When Ir_Sb in monoclinic S2Sb in C2/m is calculated with r2SCAN+rVV10, against HSE06's band edges, the defect's acceptor level, above the valence-band top is 1.03 eV and the defect's deepest level, from the nearer band edge is 0.69 eV.

We ran r2SCAN, against HSE06's band edges on Bi_Se in orthorhombic CuGaSSe in I212121 and found that its defect's acceptor level, above the valence-band top is 1.28 eV and its defect's deepest level, from the nearer band edge is 0.54 eV.

We ran a hydrogen-like model (on r2SCAN's band mass) on interstitial N in Ca6Ge2O in P21/c (remark: a hydrogen-like estimate) and found that its defect's acceptor level, above the valence-band top is 0.05 eV and its defect's deepest level, from the nearer band edge is 0.05 eV.